{"formula": "monoclinic C₃H₇NO₂S", "sg": "P2₁/c", "xc": "r²SCAN+rVV10", "electron mass parallel to the b-axis [m0]": 2.4, "m_e* (8° from [001]) [m0]": 2.9, "electron effective mass m* along a direction tilted 8° from the reciprocal axis a* [m0]": 16}
{"formula": "monoclinic AlLi₅Si₂O₈", "sg": "C2", "xc": "r²SCAN shifted to the HSE06 gap", "optical absorption edge at 1 μm⁻¹ (direct transitions only) [eV]": 7.08, "calculated absorption onset relative to the band gap [eV]": 0.49, "optical absorption edge at 10 μm⁻¹ (direct transitions only) [eV]": 8.20, "direct contribution to the absorption coefficient at 589 nm [per μm]": 0.00, "limiting efficiency of a 0.5-micrometre-thick solar cell based on the direct absorption spectrum [%]": 0.0}